First-principles data

DFT-PBEsol predicts that monoclinic Ag2Al [C2/m, no. 12] has a cell volume V of 194.6 Å³, a number of formula units Z of 4 and a volume per atom of 16.21 Å³. MACE-MPA-0 (machine-learned potential) gives orthorhombic CdZnSiO4 [Imma, no. 74] a conventional cell volume (Z = 4) of 312.5 Å³ and a volume per atom of 11.16 Å³. DFT-r2SCAN predicts that tetragonal Sc3TcAg2 [P4/mmm, no. 123] has a cell volume V (Z = 1) of 113.1 Å³ and a volume per atom of 18.85 Å³. DFT-r2SCAN gives CuCoSe4 [P2/m] a cell volume of 116.6 Å³, a number of formula units Z of 1 and a volume per atom of 19.43 Å³. PET-OMat-S (machine-learned potential) gives rhombohedral Sn5S2Se2Te [R3m, no. 160] a unit cell volume (hexagonal axes) of 833.6 Å³ and a number of formula units Z of 3. DFT (LDA) gives Cu4SeO [P-43m] a unit cell volume of 97.61 Å³ and a number of formula units Z of 1. DFT-PBE predicts that monoclinic ordered Ta0.5Nb0.5C [Pm, no. 6] has a conventional cell volume (12 atoms) of 145.7 Å³. DFT-r2SCAN predicts that tetragonal Ga2S3 [I41md, no. 109] has a conventional cell volume of 487.8 Å³ and a number of formula units Z of 4. PET-MAD-S 1.6+D3(BJ) (machine-learned potential) predicts that rhombohedral C5N4 [R3c, no. 161] has a unit cell volume (hexagonal axes) of 855.7 Å³, a number of formula units Z of 6 and a volume per atom of 15.85 Å³. EAM (force field) gives orthorhombic Pd3AuCu4 [Pmm2, no. 25] a volume of the conventional unit cell (Z = 1) of 109.8 Å³. DFT-r2SCAN gives MnIr2Al3 [P4/mmm] (remark: doubtful) a cell volume V of 81.22 Å³ and a number of atoms in the cell of 6. PET-OMat-S (machine-learned potential) gives orthorhombic ordered In0.5Ga0.5S [Pmn21, no. 31] (remark: doubtful: it relaxed to a cell whose proportions differ from the given one's by over 8%) a volume of the unit cell of 202.7 Å³ and a number of atoms in the cell of 8. MACE-MPA-0 (machine-learned potential) predicts that rhombohedral LiNi4Sb2 [R-3m, no. 166] has a volume of the conventional unit cell (hexagonal axes, Z = 3) of 328.9 Å³. DFT-r2SCAN gives tetragonal ZnMnGe [P4/nmm, no. 129] (remark: not the ground state; doubtful) a volume of the conventional unit cell (6 atoms) of 94.43 Å³. DFT-r2SCAN predicts that orthorhombic ordered Al1.5Ga0.5NAs [Amm2, no. 38] has a cell volume of 253.2 Å³ and a number of atoms in the cell of 16. DFT-r2SCAN gives CsInO2 [I-42d] a unit cell volume of 336.2 Å³ and a number of formula units Z of 4. DFT-PBE gives orthorhombic Cs2TeS2 [Cmc21, no. 36] a unit cell volume of 768.0 Å³ and a number of formula units Z of 4. r2SCAN+rVV10 gives matlockite-type SrBrF [P4/nmm] a volume of the conventional unit cell of 128.8 Å³ and a number of atoms in the cell of 6. AM05 predicts that hexagonal TiSiC2 [P63mc, no. 186] has a volume of the conventional unit cell (Z = 2) of 92.27 Å³ and a volume per atom of 11.53 Å³. DFT-PBEsol gives tetragonal Na2ZnSiSe4 [I-42m, no. 121] a conventional cell volume of 413.6 Å³ and a number of atoms in the cell of 16. rSCAN predicts that WZ AlAs has a unit-cell volume of 91.56 Å³ and a number of atoms in the cell of 4. DFT-r2SCAN predicts that tetragonal Mn3Al [I4/mmm, no. 139] has a unit cell volume of 107.2 Å³ and a number of formula units Z of 2. HISS predicts that monoclinic In2ZnSiN4 [Pm, no. 6] has a cell volume (Z = 1) of 103.2 Å³. DFT-r2SCAN predicts that orthorhombic Mo3C [Pnma, no. 62] has a unit cell volume (16 atoms) of 204.8 Å³.